First-principles data

Task: estimate the r2SCAN with HSE06 band edges result for a crystalline V3WN4 gate on a-HfO2, with 7 O/nm² at the interface (remark: a learned potential made the glass; doubtful).
Answer: p-type Schottky barrier 2.49 eV

Q: What does r2SCAN with hybrid band edges give for GaN covered by a-Sn0.8Ga0.2O1.9 (remark: a learned potential made the glass)?
A: The hole injection barrier is 1.03 eV.

Task: estimate the r2SCAN with HSE06 band edges result for an AlNi gate on a-SiO2 (remark: a learned potential made the glass; doubtful).
Answer: p-type Schottky barrier 5.12 eV

Q: What does r2SCAN with HSE06 band edges give for a crystalline V gate on a-Al2O3 (remark: a learned potential made the glass; doubtful)?
A: The p-type Schottky barrier is 4.58 eV.

Task: estimate the r2SCAN with HSE06 band edges result for CuS on 4H-SiC(0001) (remark: this method failed its lab check).
Answer: p-type Schottky barrier 2.21 eV